- orthorhombic F6KMgV [Imma, no. 74]: r2SCAN+U shifted to the HSE06 gap RI at 589 nm (along a) 1.42, b-axis refractive index at 589 nm 1.40, refractive index nc at 589 nm 1.42
- tetragonal NbPd2Pt9 [P4/mmm, no. 123]: r2SCAN meta-GGA absorption cross section per particle volume (C_abs/V) for a small sphere immersed in water, 400 to 700 nm 12 μm²/μm³, absorption cross section per particle volume (C_abs/V) for a small sphere immersed in water, 700 to 1350 nm 2.5 μm²/μm³
- orthorhombic Hf2SbZr [Cmcm, no. 63]: r2SCAN meta-GGA electric field gradient Vzz at Hf 4.50 ×10²¹ V/m², asymmetry parameter of the electric field gradient at Hf 0.50, modulus of the hafnium nuclear quadrupole coupling e²Qq/h 367 MHz, Hf NQR frequency ν_NQR (highest line) 76.5 MHz, electric field gradient Vzz at Zr 6.52 ×10²¹ V/m², asymmetry parameter of the electric field gradient at Zr 0.83
- monoclinic Cs2Li2P2Se6 [C2/m, no. 12]: r2SCAN+rVV10 shifted to the HSE06 gap theoretical energy difference ΔE (absorption onset minus band gap) 0.55 eV, direct absorption edge (α = 10 μm⁻¹) 3.69 eV, direct contribution to the absorption coefficient at 589 nm 0.00 per μm, ideal solar cell efficiency η (thickness L = 0.5 μm, direct absorption) 6.8 %